DFT results

Formula & Space group & Functional & Result \\
\hline
zinc blende AlP & F$\bar{4}$3m & GGA-PBE & unit cell volume 166.9 Å³; number of atoms in the cell 8 \\
Au$_{2}$AgTa$_{3}$ & C2/m & r²SCAN & unit-cell volume (12 atoms) 207.3 Å³ \\
InAgTe$_{2}$ & Pca2$_{1}$ & r²SCAN & cell volume 550.0 Å³; number of formula units Z 4 \\
Ni$_{8}$SbP$_{2}$ & C2/m & HSE06 & cell volume V (Z = 2) 257.5 Å³ \\
SiGe & Ama2 & GGA-PBE & volume of the unit cell (16 atoms) 353.5 Å³ \\
HgSnSe2 & P4/mmm & GGA-PBEsol & cell volume V 97.54 Å³; number of formula units Z 1 \\
Ta$_{2}$CoS$_{6}$ & P$\bar{1}$ & r2SCAN+rVV10 & cell volume V (9 atoms) 176.3 Å³; volume per atom 19.59 Å³ \\
MgNiO3 & R-3 & PET-OMAD-S (machine-learned potential) & volume of the conventional unit cell (hexagonal axes, Z = 6) 279.8 Å³; volume per atom 9.325 Å³ \\
Sn$_{2}$Au$_{3}$Cu$_{3}$ & P$\bar{6}$m2 & GGA-PBEsol & unit cell volume 133.1 Å³; number of formula units Z 1 \\
AlPdO$_{2}$ & P6$_{3}$/mmc & r²SCAN & unit-cell volume 82.89 Å³; number of atoms in the cell 8 \\
MgCaCl$_{4}$ & C2/m & PBE+D4 & unit cell volume (12 atoms) 297.3 Å³ \\
D03 NbTi$_{3}$ & - & GGA-PBE & volume of the unit cell 277.7 Å³; number of atoms in the cell 16 \\
ZrAl$_{2}$CaO$_{6}$ & R32 & GGA-PBE & cell volume V (hexagonal axes, 30 atoms) 303.6 Å³ \\
Ru$_{2}$Mg$_{3}$ & P4$_{1}$32 & MACE-MPA-0 (machine-learned potential) & cell volume V (20 atoms) 337.6 Å³ \\
Mn$_{2}$YB$_{6}$ & Immm & r²SCAN & unit cell volume (Z = 2) 164.2 Å³ \\
Ga$_{2}$In$_{5}$PSb$_{6}$ & R3m & vdW-DF2 & volume of the conventional unit cell (hexagonal axes, Z = 3) 1528 Å³ \\